the study of a defect in DD-RSH-CAM (with r2SCAN's lattice and size correction) gives an interstitial H atom (H_i) in Li7Cd5GaGe3O16 (P1, no. 1) a DD-RSH-CAM donor ionization energy of interstitial hydrogen (level below EC) of 0.09 eV, an acceptor charge transition level (CTL) of the defect above EV in DD-RSH-CAM of 4.95 eV, a DD-RSH-CAM energy separation between the deepest defect level and the nearer of the VBM and CBM of 0.09 eV and a formation energy of interstitial H⁺ with the Fermi level at the valence band maximum (DD-RSH-CAM, H2 gas reference) of -3.48 eV.